Computed values

Task: estimate the RPBE result for NiCuAl (No. 63) (remark: on (131)).
Answer: electrochemical double layer capacitance per unit area at the RPBE level 17.7 μF/cm² and RPBE potential of zero charge U_PZC -0.07 V